Calculated properties

Q: What does r2SCAN meta-GGA give for MgO3Ti (P-1) (temperature: 600 K)?
A: The median speed (heat carriers along the worst direction) is 2.1 km/s and the median lifetime (heat carriers along the worst direction) is 5.1 ps.